{"formula": "Si2SnGe", "sg": "Cc", "case": "-1% uniaxial strain along [001]", "xc": "HSEsol", "calculated direct gap Eg,dir [eV]": 0.924, "E_strained − E_unstrained [meV atom⁻¹]": 0.987, "stress along the uniaxial loading direction (positive for tension) [GPa]": -1.350}
{"formula": "GaPt3Si4Sr2", "sg": "P-4m2", "xc": "r²SCAN", "interband part of Im ε(ω) at a photon energy of 0.5 eV": 66, "interband part of Im ε(ω) at a photon energy of 0.75 eV": 34, "interband part of Im ε(ω) at a photon energy of 1 eV": 27, "interband part of Im ε(ω) at a photon energy of 1.25 eV": 22, "interband part of Im ε(ω) at a photon energy of 1.5 eV": 21, "interband part of Im ε(ω) at a photon energy of 2 eV": 12}
{"formula": "CaBeSe2", "sg": "I-42d", "xc": "HSE", "calculated direct gap Eg^dir [eV]": 3.28, "calculated energy gap including spin-orbit interaction [eV]": 3.25}
{"formula": "β-Ga2O3", "sg": "C2/m", "case": "C_O-Mg_Ga complex", "xc": "HSE", "remark": "shallow levels aren't counted", "lower limit of the stable charge-state range [e]": -2}
{"formula": "HfTiS4", "sg": "C2/m", "xc": "r2SCAN+rVV10 shifted to the HSE06 gap", "calculated E_onset − Eg [eV]": 0.11, "direct optical absorption onset E_onset at 10 μm⁻¹ [eV]": 1.87, "α_direct at λ = 589 nm [per μm]": 19, "limiting efficiency of a 0.5-micrometre-thick solar cell based on the direct absorption spectrum [%]": 29.1}
{"formula": "Cl6Ga2RbSc", "sg": "R3", "xc": "r2SCAN+rVV10", "in-plane electron effective mass m*ab [m_0]": 11, "effective mass of electrons along the crystallographic c axis [m_0]": 6.2}
{"formula": "B6CaMn2", "sg": "Immm", "xc": "r²SCAN", "abs(CQ) for Mn [MHz]": 16.3, "highest ν_NQR(Mn) [MHz]": 4.46}
{"formula": "HoK3S6Tm2", "sg": "C2/m", "xc": "r2SCAN+rVV10", "V/N [Å³/atom]": 24.8}
{"formula": "rutile-type F2Zn", "xc": "r2SCAN+rVV10", "bulk modulus K [GPa]": 120, "observed": "bulk modulus = 110.54 GPa (rutile, 298 K, adiabatic, Hill average of single-crystal constants, ultrasonic pulse)"}
{"formula": "NbSe2Cl2", "sg": "P-1", "case": "sheet, 1 layer", "xc": "PET-OMat-S+D3(BJ) (machine-learned potential)", "cleavage energy Ecl [J m⁻²]": 0.30}
{"formula": "Al2O4Zn spinel", "case": "electrons", "xc": "PBEsol on HSE06 bands", "energy of the highest-frequency phonon mode [meV]": 103}
{"formula": "La2NiO4", "sg": "Cmce", "case": "(010) surface, ending in O over La", "xc": "r2SCAN+U", "magnetic moment within the atomic spheres of the uppermost Ni atoms [μB]": 1.62}
{"formula": "CaSr2Zn6", "sg": "P6/mmm", "xc": "r²SCAN", "3d-projected electron count per Zn site in the occupied bands": 10, "centroid of the occupied Zn 3d PDOS (EF = 0) [eV]": -7.35}
{"formula": "ordered Mg0.875Cd0.0625Zn0.0625O", "sg": "P4/mmm", "xc": "HSE", "theoretical density [g/cc]": 4.18, "signed distance to the hull of all other phases (positive above) [meV atom⁻¹]": 38}
{"formula": "Rb2SeBr2Cl4", "sg": "I4/mmm", "xc": "r2SCAN+rVV10", "DOS effective mass md* of the conduction band [m_0]": 1.2, "NC (300 K) [per cm³]": 3.4e+19, "energy of the next conduction band above the lowest one [eV]": 1.13, "mh [m_0]": 1.5, "m*_DOS,h [m_0]": 1.7, "Nv at 300 K [per cm³]": 5.7e+19}
{"formula": "C6HOF5", "sg": "P21/c", "xc": "r2SCAN+rVV10 shifted to the HSE06 gap", "RI at 589 nm (22° from the c axis)": 1.57, "b-axis refractive index at 589 nm": 1.66, "refractive index for 589 nm light polarised at an angle of 36° to the a-axis": 1.84}
{"formula": "Au6MgTa", "sg": "P4/mmm", "case": "-2.4% biaxial strain in the (100) plane", "xc": "HSE", "calculated energy band gap [eV]": 0.00}
{"formula": "BaPtZn", "sg": "P63/mmc", "xc": "r²SCAN", "DOS at the Fermi level (SOC included) [per eV per atom]": 0.39}
{"formula": "LaPd5/H-terminated diamond (111) Schottky contact", "xc": "r²SCAN", "interfacial energy [J m⁻²]": -0.38}
{"formula": "Co2Ga", "sg": "I4/mmm", "xc": "r²SCAN", "Co–Co nearest-neighbor distance [Å]": 2.41, "dNN(Co–Ga) [Å]": 2.52}
{"formula": "PtSc2Sn", "sg": "P21/m", "xc": "r2SCAN+rVV10", "V/N [Å³/atom]": 20.6}
{"formula": "AsFeMn3P3", "sg": "Pm", "xc": "r²SCAN", "stiffness coefficient c11 [GPa]": 239, "stiffness coefficient c12 [GPa]": 42.1, "stiffness coefficient c13 [GPa]": 52.1, "stiffness coefficient c22 [GPa]": 158, "stiffness coefficient c23 [GPa]": 29.0, "stiffness coefficient c33 [GPa]": 214}
{"formula": "P2Se6Zr", "sg": "R3", "xc": "r²SCAN", "Kurtz–Perry effective second-harmonic generation coefficient dKP [pm/V]": 4.29, "maximum SHG coefficient d for parallel pump and harmonic polarizations [pm/V]": 6.34, "Miller's rule coefficient Δ [pm/V]": 0.016}
{"formula": "BaAg3Cd2", "sg": "P6/mmm", "case": "(10-10) surface", "xc": "r²SCAN", "E_vac − EF [eV]": 2.59}